Simulation summary

orthorhombic quicksilver [Immm]
functional: DFT (r2SCAN)
calculated density: 12.68 g cm⁻³
cohesive energy per atom: 0.47 eV/atom
Fermi-level density of states: 0.265 per eV per atom
experiment: Hg (solid, R-3m): density 14.193 g/cm³ (solid at melting point), cohesive energy 0.694 eV per atom (sublimation energy)

tetragonal CsSrBi [P4/nmm]
functional: DFT (r2SCAN)
calculated density: 4.70 g cm⁻³
decomposition energy ΔEd (compound minus competing phases): -71 meV/atom
cohesive energy per atom: 2.50 eV/atom

bcc vanadium metal
functional: DFT (r2SCAN)
calculated density: 6.38 g cm⁻³
decomposition energy ΔEd (compound minus competing phases): -1 meV/atom
cohesive energy per atom: 4.65 eV/atom
Fermi-level density of states: 1.67 per eV per atom
experiment: density 6.09 g/cm³ (bcc, 293 K), cohesive energy 510 kJ/mol

RuPoBr6 [C2]
functional: r2SCAN+rVV10
calculated density: 5.34 g cm⁻³
decomposition energy ΔEd (compound minus competing phases): 37 meV/atom
cohesive energy per atom: 2.67 eV/atom

La2Co2PbGe3Si2 [Iba2]
functional: DFT (r2SCAN)
calculated density: 7.564 g cm⁻³
average distance from each atom to its closest neighbor: 2.463 Å
unit-cell parameter a: 6.244 Å
unit cell dimension b: 12.44 Å
unit-cell parameter c: 9.913 Å

tetragonal Mn4Co3Po [P4mm]
functional: DFT (r2SCAN)
calculated density: 7.85 g cm⁻³
cohesive energy per atom: 3.74 eV/atom
Fermi-level density of states: 0.377 per eV per atom

amorphous Ta62Hf17Ge11Si10 oxide
functional: r2SCAN+rVV10
remark: a learned potential made the glass
mass density (ρ): 6.78 g cm⁻³

tetragonal ordered InAs0.5P0.5 [P4/nmm], 2 + 2 superlattice
functional: DFT (r2SCAN)
calculated density: 6.357 g cm⁻³
average distance from each atom to its closest neighbor: 2.747 Å
unit-cell parameter a: 3.951 Å
unit-cell parameter c: 11.23 Å
mean separation ⟨d⟩ between phosphorus and its 6 closest neighbors: 2.775 Å
mean separation ⟨d⟩ between arsenic and its 6 closest neighbors: 2.822 Å

tetragonal Mn2Co4SiP [P4/mmm]
functional: DFT (r2SCAN)
calculated density: 7.73 g cm⁻³
decomposition energy ΔEd (compound minus competing phases): 58 meV/atom
cohesive energy per atom: 4.60 eV/atom
Fermi-level density of states: 0.23 per eV per atom

Ba4BiSbO [I4mm]
functional: r2SCAN+rVV10
calculated density: 5.80 g cm⁻³
decomposition energy ΔEd (compound minus competing phases): -3 meV/atom
cohesive energy per atom: 4.22 eV/atom

monoclinic TiPt2S2Se4 [C2/m]
functional: r2SCAN+D3(BJ)
calculated density: 7.179 g cm⁻³
average distance from each atom to its closest neighbor: 2.461 Å
unit-cell parameter a: 13.18 Å
unit cell dimension b: 3.610 Å
unit-cell parameter c: 8.221 Å
conventional unit cell angle β: 104.6 degrees

tetragonal ZrSi4C5 [I-4]
functional: DFT (r2SCAN)
calculated density: 3.841 g cm⁻³
average distance from each atom to its closest neighbor: 1.917 Å
unit-cell parameter a: 7.082 Å
unit-cell parameter c: 4.545 Å
average distance from the Zr site to its 4 nearest neighbors: 2.168 Å